Calculations on Cd3Se2Te (space group C222) with GGA-PBEsol yield a unit cell volume (Z = 4) of 721.1 Å³.
With r2SCAN meta-GGA, we obtain for YCu3Al2 (space group P6/mmm) a unit cell volume (6 atoms) of 94.26 Å³ and a volume per atom of 15.71 Å³.